compound  symmetry  system  method  remark  result
TaTc2Al  Fm-3m  -  r2SCAN  -  crystallographic density D_x 11.18 g cm⁻³; energy relative to competing phases 64 meV/atom; crystal binding energy relative to isolated atoms 6.48 eV atom⁻¹; electronic DOS g(E_F) 0.92 per eV per atom
CsAuUSe3  Cmcm  -  r2SCAN+rVV10  the magnetic order is undecided  max. atomic moment 2.03 μ_B; magnetization 0.13 T; energy gain of the FM state over the most stable alternative spin configuration 1 meV per magnetic atom
ZrCu2Cd  Fm-3m  (111) face  r2SCAN  -  work function φ 4.4 eV
ScTi2B6  R-3m  -  PET-OMAD-S (machine-learned potential)  -  arithmetic mean of the Voigt and Reuss shear moduli 223.6 GPa; isotropic Young's modulus in the Voigt–Reuss–Hill (VRH) scheme 490.4 GPa; maximum zone-centre phonon frequency ω_max of the modelled cell 880.3 cm-1; mixing energy relative to TiB2 and ScB2 in the P6/mmm structure -1.095 meV/atom; ν_VRH 0.097; longitudinal wave velocity of the polycrystalline aggregate 10.79 km/s
Nb2Ni3Be12Ga2  R-3m  -  r2SCAN  -  theoretical bandgap 0.0 eV
NiF3 (nickel(III) fluoride)  Fm-3m  -  r2SCAN+U  -  net magnetization 0.2 μB/atom
Te3O8  C2  -  r2SCAN  -  energy relative to competing phases 16 meV/atom
Sc2Zr2Pt3Cu  Pn-3m  -  r2SCAN  -  planar-surface α_s 40 %; plasmonic quality factor −ε_1/ε_2 at 633 nm 0.74; reflectance (633 nm) 62 %; T_vis (daylight, 10 nm thick film) 48 %; difference in %R between polarizations (λ = 633 nm) 0 points; second-largest principal plasma energy ħω_p as a fraction of the largest 1
ordered Ga0.5Al0.5N  P4/mmm  (001) in-plane biaxial strain of -1.2%  PBEsol+D3  -  cell volume per atom 9 Å³/atom
RaS2O7  C2/c  -  r2SCAN+rVV10  -  crystallographic density D_x 4.15 g cm⁻³; energy relative to competing phases 68 meV/atom; crystal binding energy relative to isolated atoms 4.69 eV atom⁻¹
K3ReNCl5  P1  -  HSE06  -  theoretical direct gap E_g^dir 2.22 eV
YHg3  P63/mmc  -  r2SCAN  -  planar-surface α_s 29 %; plasmonic quality factor −ε_1/ε_2 at 300 nm 0.43; reflectance (300 nm) 49 %; T_vis (daylight, 10 nm thick film) 30 %